Compound, Space group, Case, Method, Electronic heat capacity coefficient γ [mJ/(mol K²)]
LaCuO3, R-3c, -2.4% uniaxial strain along [0001], PBEsol+DMFT, 3.670
Cu4Pd2Co8NiPt, I4/mmm, -, PBEsol+DMFT, 335.5